Calculated properties

When a neutral As interstitial in AsSr (#71) (32-atom supercell, Sr-rich conditions) is calculated with HSE06 hybrid DFT (remark: doubtful: it includes the strain energy of another functional's geometry), the formation energy is 2.63 eV.
When ScHf2Zn9 (R-3m) is calculated with r2SCAN meta-GGA, the K0 is 110 GPa.
We ran r2SCAN meta-GGA on Al₂FeSSe₃ (#1) and found that its elastic modulus c24 is 2.5 GPa, its elastic modulus c25 is 0.0 GPa, its elastic modulus c26 is 1.8 GPa, its elastic modulus c34 is 2.4 GPa, its elastic modulus c35 is -2.7 GPa and its elastic modulus c36 is 1.3 GPa.
We ran r²SCAN+D3(BJ) on CuS₂Y (#10) and found that its average electronic part of the relative permittivity is 7.495 and its long-wavelength index of refraction (isotropic average) is 2.738.
When MnSiY (#129) is calculated with r2SCAN meta-GGA, the max. phonon frequency is 319 1/cm, the first moment of the normalized phonon density of states is 200 1/cm, the Debye temperature from the mean phonon frequency is 383 K, the maximum phonon gap is 47 1/cm, the zero-point vibrational energy is 37.1 meV/atom and the specific heat capacity at constant volume cV (T = 298 K) is 0.400 J/g·K.
We ran HSE06 hybrid DFT on AlCsHg₂Se₄ (#23) and found that its calculated band-gap energy is 2.26 eV.
When O₇RaU₂ (#141) is calculated with r2SCAN meta-GGA, the electron effective mass in the ab plane is 11 m_0.
When AuPd₁₂Pt₃ (#123) is calculated with r2SCAN meta-GGA, the Drude plasma frequency is 5.23 eV, the rms electron group velocity at EF is 3.43 ×10⁵ m/s, the ρ·λ is 8.10 ×10⁻¹⁶ Ω m², the lowest Drude plasma frequency is 4.78 eV, the maximum plasma frequency is 5.43 eV and the best-axis ρλ is 7.40 ×10⁻¹⁶ Ω m².